First-principles data

* zincite (ZnO), Na interstitial (Naᵢ): DD-RSH-CAM transition level above valence band (+1/0) 3.89 eV, transition level below conduction band (+1/0) 0.03 eV
* a-TaO₁.₅₂N₀.₆₅/ML WS₂ gate stack: r2SCAN with hybrid band edges (remark: a learned potential made the glass; this method failed its lab check) electron barrier 0.352 eV, hole barrier 1.37 eV
* monoclinic Nb6C5 (C2/m), at 300 K: r2SCAN meta-GGA cubic forces at classical thermal displacements percent of harmonic 11, four phonon percent of heat carrying phonons scattering 13
* NiPbIO₆ (P312): r2SCAN meta-GGA electron mass (in the ab plane) 2.0 m_e, electron mass (along c) 2.2 m_e
* o-RuZrP: r2SCAN meta-GGA vibrational free energy (50 K) 40 meV/atom, vibrational free energy (100 K) 38 meV/atom, vibrational free energy (200 K) 24 meV/atom, vibrational free energy (298 K) 1 meV/atom, vibrational free energy (600 K) -113 meV/atom, vibrational free energy (1000 K) -323 meV/atom
* AlPS₄ (P-42c): r2SCAN+rVV10 rms displacement along one axis at 0 K (Al) 0.060 Å, rms displacement along one axis at 0 K (P) 0.051 Å, rms displacement along one axis at 0 K (S) 0.062 Å
* AlGa₂B₂As₅ (Cm): r2SCAN+D3(BJ) formation energy -0.20 eV per atom
* Sr2ZnTe2F2 (P-4m2): WC volume 23.4 Å³ per atom
* Ni₂HfYAs₂ (P6₃/mmc): r2SCAN meta-GGA bulk modulus 138 GPa
* InBP₂ (Pmc2₁): DFT (PBEsol) volume 17.4 Å³ per atom
* Rb5LiBi2 (P63/mmc): r2SCAN+rVV10 field gradient Vzz (Li) -0.29 ×10²¹ V/m², field gradient's asymmetry (Li) 0.00, quadrupole coupling size (Li) 0.277 MHz, highest NQR line (Li) 0.138 MHz, field gradient Vzz (Bi) -3.08 ×10²¹ V/m², field gradient's asymmetry (Bi) 0.00
* FeW₃V₄ (P4/mmm): r2SCAN meta-GGA resistivity times mean free path along worst axis 22.7 ×10⁻¹⁶ Ω m²